Simulation summary

Compound, Symmetry, Theory, Result, observed
intermetallic Sc₃Tc, "P4/mmm, #123", DFT-r2SCAN, density 4.55 g/cm^3; decomposition energy (negative if stable) 85 meV atom⁻¹; cohesive energy (E_coh) 4.68 eV per atom; D(EF) 1.26 per eV per atom, -
cesium praseodymium sulfide Cs₃PrS₃, "C2/m, #12", DFT-r2SCAN, density 3.51 g/cm^3; decomposition energy (negative if stable) 72 meV atom⁻¹, -
intermetallic Ti₄TaNb₂Hg, "I4/mmm, #139", DFT-r2SCAN, density 9.03 g/cm^3; decomposition energy (negative if stable) 122 meV atom⁻¹; cohesive energy (E_coh) 4.95 eV per atom; D(EF) 1.30 per eV per atom, -
FeCrO2(OH)2, P21/c, r2SCAN+rVV10, density 4.61 g/cm^3; decomposition energy (negative if stable) 20 meV atom⁻¹; cohesive energy (E_coh) 4.81 eV per atom, -
lutetium orthotantalate, "I4₁/a, #88", DFT-PBE, density 9.50 g/cm^3; decomposition energy (negative if stable) 18 meV atom⁻¹; cohesive energy (E_coh) 7.33 eV per atom, LuTaO4 (phase not stated): density = 9.75 g/cm³
YbPSO₇, "P1, #1", DFT-r2SCAN, density 3.70 g/cm^3; decomposition energy (negative if stable) 54 meV atom⁻¹; cohesive energy (E_coh) 5.14 eV per atom, -
Th2SbTe, P4/mmm, DFT-r2SCAN, density 10.27 g/cm^3; cohesive energy (E_coh) 5.29 eV per atom; D(EF) 0.64 per eV per atom, -
Ba₂BiAt, "I4₁/amd, #141", r2SCAN+rVV10, density 6.15 g/cm^3; decomposition energy (negative if stable) 14 meV atom⁻¹, -
Ge₂C, "I4₁/amd, #141", DFT-r2SCAN, density 5.72 g/cm^3; decomposition energy (negative if stable) 627 meV atom⁻¹; cohesive energy (E_coh) 4.50 eV per atom; D(EF) 0.09 per eV per atom, -
CsNiSn2O6, C2/m, DFT-r2SCAN, density 4.90 g/cm^3; decomposition energy (negative if stable) 26 meV atom⁻¹; cohesive energy (E_coh) 4.52 eV per atom, -
ZnAl3Sb4, P-43m, r2SCAN+rVV10, density 4.57 g/cm^3; decomposition energy (negative if stable) 57 meV atom⁻¹; cohesive energy (E_coh) 3.14 eV per atom; D(EF) 0.36 per eV per atom, -
lithium europium molybdenum nitride Li₃EuMoN₄, "P4̄3m, #215", DFT-r2SCAN, density 4.37 g/cm^3; cohesive energy (E_coh) 4.27 eV per atom; D(EF) 0.865 per eV per atom, -